compound  space group  functional  g(EF) [per eV per atom]
Mg2Rh2Ga3  C2/m  r2SCAN  0.32
Ba-Pd-Au compound Ba2PdAu  Fm-3m, #225  r2SCAN  0.48
Sr3Mg4Pt4  Immm  r2SCAN  0.34
tetragonal TiBe12  -  r2SCAN  0.22
BiHgN  P-1  r2SCAN+rVV10  0.17
Fe4B3  Pnma  r2SCAN  0.42
titanium manganese boride TiMnB  P-62m, #189  r2SCAN  0.37
Sr-Pt-Al compound Sr3Pt4Al4  I-43m, #217  r2SCAN  0.46
Zr2Rh2Ag  P4/mbm  r2SCAN  0.61
TiWZn  P4/nmm  r2SCAN  0.68
Ba-Mg-Cu compound BaMgCu  P-62m, #189  r2SCAN  0.74
Ba-Sr-Pd compound BaSr2Pd  Cmcm, #63  r2SCAN+rVV10  0.50